Simulation summary

At the DFT (r2SCAN) level, ZnSnF6 (R-3) shows an rms displacement of Zn along c at 298 K of 0.090 Å, an rms displacement of Zn perpendicular to c at 298 K of 0.097 Å, an rms displacement of Sn along c at 298 K of 0.081 Å, an rms displacement of Sn perpendicular to c at 298 K of 0.088 Å, an rms displacement of F along c at 298 K of 0.122 Å and an rms displacement of F perpendicular to c at 298 K of 0.120 Å.
According to DFT (r2SCAN), Zn2Si2AsP3 (C2) has an rms vibrational amplitude of As in the a direction at 298 K of 0.082 Å, a root-mean-square displacement of arsenic atoms along b at 298 K of 0.078 Å, an rms displacement of As along c at 298 K of 0.078 Å, an rms vibrational amplitude of P in the a direction at 298 K of 0.078 Å, a root-mean-square displacement of phosphorus atoms along b at 298 K of 0.079 Å and an rms displacement of P along c at 298 K of 0.078 Å.
According to DFT (r2SCAN), cotunnite-type strontium hydride has an rms vibrational amplitude of Sr in the a direction at 298 K of 0.097 Å, a root-mean-square displacement of strontium atoms along b at 298 K of 0.095 Å, an rms displacement of Sr along c at 298 K of 0.097 Å, an rms vibrational amplitude of H in the a direction at 298 K of 0.168 Å, a root-mean-square displacement of hydrogen atoms along b at 298 K of 0.167 Å and an rms displacement of H along c at 298 K of 0.165 Å.
At the r²SCAN+rVV10 level, AgNd3SiSe7 (P63) shows an rms displacement of Ag along c at 298 K of 0.148 Å, an rms displacement of Ag perpendicular to c at 298 K of 0.100 Å, an rms displacement of Nd along c at 298 K of 0.089 Å, an rms displacement of Nd perpendicular to c at 298 K of 0.090 Å, an rms displacement of Si along c at 298 K of 0.078 Å and an rms displacement of Si perpendicular to c at 298 K of 0.091 Å.
According to DFT (r2SCAN), Ba2La2ZnW2O12 (R-3) has an rms displacement of Ba along c at 298 K of 0.100 Å, an rms displacement of Ba perpendicular to c at 298 K of 0.085 Å, an rms displacement of La along c at 298 K of 0.078 Å, an rms displacement of La perpendicular to c at 298 K of 0.078 Å, an rms displacement of Zn along c at 298 K of 0.084 Å and an rms displacement of Zn perpendicular to c at 298 K of 0.074 Å.
According to DFT (r2SCAN), Na2Mg(SeO4)2·2H2O (P-1) has an rms vibrational amplitude of Na in the a direction at 298 K of 0.132 Å, a root-mean-square displacement of sodium atoms along b at 298 K of 0.135 Å, an rms displacement of Na along c at 298 K of 0.169 Å, an rms vibrational amplitude of Mg in the a direction at 298 K of 0.094 Å, a root-mean-square displacement of magnesium atoms along b at 298 K of 0.100 Å and an rms displacement of Mg along c at 298 K of 0.095 Å.
At the DFT (r2SCAN) level, BaNd2O4 (Pnma) shows an rms vibrational amplitude of Ba in the a direction at 298 K of 0.087 Å, a root-mean-square displacement of barium atoms along b at 298 K of 0.088 Å, an rms displacement of Ba along c at 298 K of 0.090 Å, an rms vibrational amplitude of Nd in the a direction at 298 K of 0.076 Å, a root-mean-square displacement of neodymium atoms along b at 298 K of 0.065 Å and an rms displacement of Nd along c at 298 K of 0.073 Å.
According to DFT (r2SCAN), Rb2O2H2SeCl4 (Cmc21) has an rms vibrational amplitude of H in the a direction at 298 K of 0.344 Å, a root-mean-square displacement of hydrogen atoms along b at 298 K of 0.317 Å, an rms displacement of H along c at 298 K of 0.280 Å, an rms vibrational amplitude of Se in the a direction at 298 K of 0.145 Å, a root-mean-square displacement of selenium atoms along b at 298 K of 0.139 Å and an rms displacement of Se along c at 298 K of 0.135 Å.